ZrTa2C3 [P-3m1] | PET-OMat-S (machine-learned potential) | volume of the unit cell (Z = 2): 141.3 Å³
CsTl4I5 [P4/mmm] | r²SCAN+rVV10 | volume of the unit cell: 385.0 Å³ | number of atoms in the cell: 10